Computed values

Y6RuGa2 [P-62m]; r²SCAN; interband ε2 (0.5 eV) 60; interband ε2 (0.75 eV) 42; interband ε2 (1 eV) 34; interband ε2 (1.25 eV) 29; interband ε2 (1.5 eV) 23; interband ε2 (2 eV) 13
Y3Rh5Si2 [P4/mbm]; r²SCAN; interband ε2 (3 eV) 8.6; interband ε2 (5 eV) 8.8
LaSc4S6 [Cmcm]; r²SCAN; interband ε2 (3 eV) 2.2; interband ε2 (5 eV) 7.9
HfVSb [I4/mmm]; r²SCAN; interband ε2 (0.5 eV) 42; interband ε2 (0.75 eV) 41; interband ε2 (1 eV) 30; interband ε2 (1.25 eV) 26; interband ε2 (1.5 eV) 21; interband ε2 (2 eV) 19
LaRuZn [P21/c]; r²SCAN; interband ε2 (3 eV) 18; interband ε2 (5 eV) 6.7
Sb2Po2S [R-3m]; r2SCAN+rVV10; interband ε2 (3 eV) 21; interband ε2 (5 eV) 2.6
La2Au4GaSn3 [P-4m2]; r²SCAN; interband ε2 (3 eV) 13; interband ε2 (5 eV) 6.4
CuCo5S8 [F-43m]; r²SCAN; interband ε2 (0.5 eV) 23; interband ε2 (0.75 eV) 18; interband ε2 (1 eV) 21; interband ε2 (1.25 eV) 12; interband ε2 (1.5 eV) 11; interband ε2 (2 eV) 13
SrPt5Al2 [Immm]; r²SCAN; interband ε2 (3 eV) 14; interband ε2 (5 eV) 4.6
SrAgGa2Si [Imm2]; r²SCAN; interband ε2 (0.5 eV) 41; interband ε2 (0.75 eV) 23; interband ε2 (1 eV) 17; interband ε2 (1.25 eV) 17; interband ε2 (1.5 eV) 19; interband ε2 (2 eV) 18
MgCoRh2N [P4/mmm]; r²SCAN; interband ε2 (3 eV) 8.5; interband ε2 (5 eV) 6.5
ZrRhIn5 [P4/mmm]; r²SCAN; interband ε2 (3 eV) 17; interband ε2 (5 eV) 8.5
CsAmS2 [R-3m]; r2SCAN+rVV10; interband ε2 (0.5 eV) 1.9; interband ε2 (0.75 eV) 3.6; interband ε2 (1 eV) 0.67; interband ε2 (1.25 eV) 0.52; interband ε2 (1.5 eV) 0.22; interband ε2 (2 eV) 1.7
ScZrRuCu [P4mm]; r²SCAN; interband ε2 (0.5 eV) 15; interband ε2 (0.75 eV) 19; interband ε2 (1 eV) 25; interband ε2 (1.25 eV) 23; interband ε2 (1.5 eV) 23; interband ε2 (2 eV) 18
Hf2RhAu6 [C2/m]; r²SCAN; interband ε2 (0.5 eV) 40; interband ε2 (0.75 eV) 31; interband ε2 (1 eV) 26; interband ε2 (1.25 eV) 24; interband ε2 (1.5 eV) 22; interband ε2 (2 eV) 22
LaRhPtIn2 [P4/nmm]; r²SCAN; interband ε2 (0.5 eV) 68; interband ε2 (0.75 eV) 53; interband ε2 (1 eV) 37; interband ε2 (1.25 eV) 25; interband ε2 (1.5 eV) 20; interband ε2 (2 eV) 15
Sr3AuAl3Ge2 [P-62m]; r²SCAN; interband ε2 (3 eV) 16; interband ε2 (5 eV) 4.4
Ag12Ga3Sn [P4/mmm]; r²SCAN; interband ε2 (0.5 eV) 72; interband ε2 (0.75 eV) 33; interband ε2 (1 eV) 39; interband ε2 (1.25 eV) 23; interband ε2 (1.5 eV) 12; interband ε2 (2 eV) 4.3
La4NiPt3 [Pmm2]; r²SCAN; interband ε2 (0.5 eV) 35; interband ε2 (0.75 eV) 19; interband ε2 (1 eV) 13; interband ε2 (1.25 eV) 12; interband ε2 (1.5 eV) 15; interband ε2 (2 eV) 15
In3Ga12Sn [P4/mmm]; r²SCAN; interband ε2 (0.5 eV) 202; interband ε2 (0.75 eV) 110; interband ε2 (1 eV) 64; interband ε2 (1.25 eV) 56; interband ε2 (1.5 eV) 44; interband ε2 (2 eV) 23
Ca2Pd2ZnAl [Ibam]; r²SCAN; interband ε2 (0.5 eV) 83; interband ε2 (0.75 eV) 52; interband ε2 (1 eV) 35; interband ε2 (1.25 eV) 22; interband ε2 (1.5 eV) 15; interband ε2 (2 eV) 13
NbRhZn [P-62m]; r²SCAN; interband ε2 (0.5 eV) 75; interband ε2 (0.75 eV) 44; interband ε2 (1 eV) 29; interband ε2 (1.25 eV) 31; interband ε2 (1.5 eV) 28; interband ε2 (2 eV) 30
Sc3HfNi8 [R3m]; r²SCAN; interband ε2 (0.5 eV) 92; interband ε2 (0.75 eV) 69; interband ε2 (1 eV) 37; interband ε2 (1.25 eV) 41; interband ε2 (1.5 eV) 53; interband ε2 (2 eV) 19
Hf2NiSi2 [P4/mbm]; r²SCAN; interband ε2 (0.5 eV) 21; interband ε2 (0.75 eV) 34; interband ε2 (1 eV) 25; interband ε2 (1.25 eV) 28; interband ε2 (1.5 eV) 29; interband ε2 (2 eV) 21
Y2Cu3Ga [Fmmm]; r²SCAN; interband ε2 (3 eV) 6.1; interband ε2 (5 eV) 6.9
BaMg4Zn [Pmma]; r²SCAN; interband ε2 (0.5 eV) 65; interband ε2 (0.75 eV) 35; interband ε2 (1 eV) 34; interband ε2 (1.25 eV) 37; interband ε2 (1.5 eV) 27; interband ε2 (2 eV) 22
Ta5Nb4Au [P4/mmm]; r²SCAN; interband ε2 (3 eV) 16; interband ε2 (5 eV) 18
Au4InSb [Cm]; r²SCAN; interband ε2 (3 eV) 7.8; interband ε2 (5 eV) 4.8
Pd5ZnAs [P4/mmm]; r²SCAN; interband ε2 (0.5 eV) 17; interband ε2 (0.75 eV) 26; interband ε2 (1 eV) 33; interband ε2 (1.25 eV) 39; interband ε2 (1.5 eV) 35; interband ε2 (2 eV) 23
Sc2HfZn3 [P4/mmm]; r²SCAN; interband ε2 (0.5 eV) 35; interband ε2 (0.75 eV) 14; interband ε2 (1 eV) 15; interband ε2 (1.25 eV) 20; interband ε2 (1.5 eV) 25; interband ε2 (2 eV) 21
Ti4NiRu [P4/mmm]; r²SCAN; interband ε2 (0.5 eV) 78; interband ε2 (0.75 eV) 47; interband ε2 (1 eV) 30; interband ε2 (1.25 eV) 30; interband ε2 (1.5 eV) 28; interband ε2 (2 eV) 28
SrMo2Ge2C [P4/mmm]; r²SCAN; interband ε2 (0.5 eV) 11; interband ε2 (0.75 eV) 16; interband ε2 (1 eV) 24; interband ε2 (1.25 eV) 26; interband ε2 (1.5 eV) 26; interband ε2 (2 eV) 21